DFT results

trigonal Hf3In2N2 (P-3m1, No. 164) was studied in r²SCAN, where its density equals 11.39 g/cm³, its cohesive energy equals 5.94 eV/atom and its states at Fermi level equals 0.40 per eV per atom.